Calculated properties

When a hexagonal MoC(10-10)/hexagonal CuAlO2(10-10) stack is calculated with r²SCAN+rVV10, the shortest interatomic distance across the interface is 2.21 angstrom and the interfacial dipole shift is 0.62 eV.
When N5OZr6 (C2/m) is calculated with r²SCAN, the second-order elastic constant C44 is 173 GPa, the second-order elastic constant C55 is 169 GPa, the second-order elastic constant C66 is 136 GPa, the second-order elastic constant C15 is -42.3 GPa, the second-order elastic constant C25 is 45.3 GPa and the second-order elastic constant C35 is 2.3 GPa.